DFT results

Crystal  Space group  Theory  Result
Ti$_{4}$PdZn  P4/mmm  r2SCAN meta-GGA  unscreened plasma energy of free electrons 3.61 eV; least unscreened plasma energy over polarisations 2.80 eV; lowest plasmon 14.49 eV; plasmonic quality −ε1/ε2 at 633 nm 0.08; sunlight absorbed by an opaque piece 41 %; daylight through a 10 nm film 18 %
Nb$_{32}$N$_{3}$  P2/m  r2SCAN meta-GGA  electrons per atom (filled shells, Nb 4d) 4.1; band centre from the Fermi level (filled shells, Nb 4d) -1.72 eV; electrons per atom (filled shells, N 2p) 4.0; band centre from the Fermi level (filled shells, N 2p) -5.72 eV
Sr$_{4}$Sn$_{2}$Bi$_{5}$  P2/m  r2SCAN+rVV10  states at the Fermi level 0.42 per eV per atom
BaCaGa  P4/nmm  DFT (PBEsol)  elastic constant C33 28.64 GPa; elastic constant C44 8.41 GPa; Poisson's ratio (Hill average) 0.347; longitudinal speed of sound in a polycrystal 2.831 km/s; transverse speed of sound in a polycrystal 1.371 km/s; elastic Debye temperature 140.5 K